monoclinic HfUNa2N4 (#10) | DFT (r2SCAN) | m_e*: 2.60 m_e
α-CdUO4 | DFT (r2SCAN) (remark: doubtful) | m_e*: 3.55 m_e
monoclinic GaSb4As5 (#8) | DFT (PBEsol) | m_e*: 0.43 m_e
rhombohedral Al2In3P5 (#160), -3% equibiaxial strain in (11-20) | DFT-LDA | m_e*: 0.40 m_e
orthorhombic Li2N2H12B2 (#19) | r²SCAN+rVV10 | m_e*: 2.00 m_e
triclinic YbSeO3F (#2) | DFT (r2SCAN) | m_e*: 21.00 m_e
orthorhombic MnTlAgTe2 (#22) | DFT (PBEsol) (remark: doubtful) | m_e*: 0.41 m_e
tetragonal HgRb2Se2 (#139) | DFT (r2SCAN) | m_e*: 0.42 m_e
cubic Ne (#225) | HSEsol (remark: doubtful: the result may owe much to the strain of another method's geometry) | m_e*: 0.77 m_e [expt.: Ne (solid, Fm-3m): electron mass 0.5 m_e (from Wannier series of Xe impurity, impurity exciton spectra)]
tetragonal CaLi2OSe (#123) | DFT-LDA | m_e*: 0.36 m_e
orthorhombic MnSrB2O5 (#61) | r²SCAN+U | m_e*: 0.52 m_e
orthorhombic Cd4Te3Se (#25) | HSE06 with spin-orbit coupling where it matters, over all directions | m_e*: 0.11 m_e
orthorhombic BAlN2 (#29), +1.5% equibiaxial strain in (001) | DFT-LDA | m_e*: 0.64 m_e
monoclinic C7H6P2 (#4) | rVV10 (remark: doubtful: the cell isn't fully relaxed) | m_e*: 2.11 m_e
AgGaI3Br (P1) | r²SCAN+rVV10 | m_e*: 0.89 m_e
monoclinic CdRb2SbH (#11) | HISS+SOC | m_e*: 0.34 m_e
orthorhombic PaAuKTe3 (#63) | r²SCAN+rVV10 | m_e*: 6.10 m_e
monoclinic PaFeRbO5 (#15) | r²SCAN+U | m_e*: 1.00 m_e
rhombohedral CrMn3O6 (#148) | r²SCAN+U | m_e*: 2.80 m_e
K2BaS2 (I4/mmm) | BEEF-vdW (remark: doubtful) | m_e*: 0.31 m_e
CsDyMnS3 (Cmcm) | r²SCAN+rVV10 | m_e*: 2.50 m_e
triclinic C8H16CdCl4N6 (#2) | r²SCAN+rVV10 | m_e*: 39.00 m_e
monoclinic ZrH2Cl6 (#15) | r²SCAN+rVV10 | m_e*: 6.20 m_e
orthorhombic In2Sr5P6 (#55) | r²SCAN+rVV10 | m_e*: 0.39 m_e
monoclinic Mn3BeS4 (#8) | HSEsol | m_e*: 1.34 m_e
triclinic C7H6N4Te3 (#2) | r²SCAN+D3(BJ) | m_e*: 1.06 m_e
tetragonal NaCsSe (#131) | DFT (r2SCAN) | m_e*: 0.32 m_e
BN (Fmm2) | rev-vdW-DF2 | m_e*: 0.47 m_e
FrFeF6 (R-3m) | HSE03 | m_e*: 2.80 m_e
monoclinic CdZnMgSSe2 (#9) | DFT (r2SCAN) | m_e*: 0.18 m_e
orthorhombic Zr2AgF11 (#72) | DFT (r2SCAN) | m_e*: 4.30 m_e
Ba2PaOsO8 (P-1) | DFT (r2SCAN) | m_e*: 7.10 m_e